First-principles data

crystal  theory  remark  result
Hf$_2$Si/Si (100) Schottky junction, with segregated Sc  r2SCAN with HSE06 band edges  this method failed its lab check  electron barrier 0.23 eV; hole barrier 0.89 eV
Pm-3m TaIr3(100) on Fdd2 Ag2O3(010)  r2SCAN+rVV10 with HSE06 band edges  this method failed a lab check: a barrier's change between two metals on one substrate  electron barrier 0.30 eV; hole barrier 1.40 eV
monolayer h-BN on NiAl(110)  r2SCAN+rVV10 with HSE06 band edges  -  electron barrier 3.328 eV; hole barrier 2.293 eV
Ti$_3$SiC$_2$/InGaAs$_2$ (001) Schottky junction  r2SCAN with HSE06 band edges  this method failed a lab check: a barrier's change between two contacts on one III–V crystal; this method failed a lab check: a barrier's change between two nitrides or other such compounds on Si or Ge  electron barrier -0.28 eV; hole barrier 0.80 eV
Pt (111)/NaTaO$_3$ (120)  r2SCAN+rVV10 with HSE06 band edges  -  electron barrier 1.18 eV
I4/mmm Pt$_2$Si (100)/P$\bar{4}$2m AgIn$_5$Se$_8$ (001)  r2SCAN+rVV10 with HSE06 band edges  this method failed a lab check: a barrier's change between two metals on one substrate  electron barrier 0.00 eV; hole barrier 1.19 eV
HfIr3 on InAlP2(001)  r2SCAN with HSE06 band edges  this method failed its lab check  electron barrier 0.82 eV; hole barrier 1.41 eV
P4$_2$/mnm RuO$_2$ (100)/Pm$\bar{3}$m SrTiO$_3$ (110)  r2SCAN+rVV10 with HSE06 band edges  this method failed a lab check: a barrier's change between two metals on one substrate  electron barrier 1.21 eV; hole barrier 2.12 eV
Fe3N on β-Ga2O3(001)  r2SCAN with HSE06 band edges  this method failed its lab check  electron barrier 0.64 eV; hole barrier 3.54 eV
YNi/AlN (0001) Schottky junction  r2SCAN with HSE06 band edges  this method failed its lab check  electron barrier 2.59 eV; hole barrier 3.02 eV
Im-3m Fe(110) on R-3m KNdTe2(0001)  r2SCAN+rVV10 with HSE06 band edges  this method failed a lab check: a barrier's change between two metals on one substrate; 4f levels left out  electron barrier 1.77 eV; hole barrier -0.181 eV
Y$_3$Si$_5$/GaSb (100) Schottky junction  r2SCAN with HSE06 band edges  this method failed a lab check: a barrier's change between two contacts on one III–V crystal; this method failed a lab check: a barrier's change between two nitrides or other such compounds on Si or Ge  electron barrier 0.280 eV; hole barrier 0.257 eV
Fm$\bar{3}$m Au (110)/P6$_1$ In$_2$Se$_3$ (10$\bar{1}$0)  r2SCAN+rVV10 with HSE06 band edges  this method failed a lab check: a barrier's change between two metals on one substrate  electron barrier 0.710 eV; hole barrier 1.16 eV
Nb$_3$Pt/4H-SiC (000$\bar{1}$) Schottky junction  r2SCAN with HSE06 band edges  this method failed its lab check  electron barrier 1.10 eV; hole barrier 2.03 eV
P6$_3$/mmc Er (0001)/Imma Zn$_2$SnO$_4$ (101) [spinel (111)]  r2SCAN+rVV10 with HSE06 band edges  this method failed a lab check: a barrier's change between two metals on one substrate; 4f levels left out  electron barrier -0.229 eV; hole barrier 3.04 eV
Al/c-BN (110) Schottky junction  r2SCAN with HSE06 band edges  this method failed its lab check  electron barrier 2.93 eV; hole barrier 2.85 eV